DFT results

Q: What does r2SCAN meta-GGA give for Hf1 P4 Y1 Zr2 [#10]?
A: The formation energy relative to the convex hull is 56 meV/atom, the cohesive energy Ec is 5.98 eV/atom, the density of states at the Fermi energy is 0.40 per eV per atom, the γ_band is 7.44 mJ/(mol K²), the density ρ is 6.19 g/cm^3 and the formation energy with SOC is -1.551 eV/atom.

Task: estimate the r2SCAN+U result for Cr2 Eu1 O14 P4 [#2].
Answer: formation energy relative to the convex hull 0.0 meV/atom, density of states at the Fermi energy 0.23 per eV per atom, γ_band 11.1 mJ/(mol K²) and density ρ 4.01 g/cm^3